* zinc oxide (No. 108), (110)-plane biaxial strain: -4.5%, cell clamped out of plane: DD-r2SCANH calculated direct band gap 3.550 eV; vs observed: unstrained ZnO (wurtzite, P63mc): band gap 3.37 eV
* LuNaO₂ (No. 141), at the lattice parameters of NaTbO₂: HSE06 calculated direct band gap 5.276 eV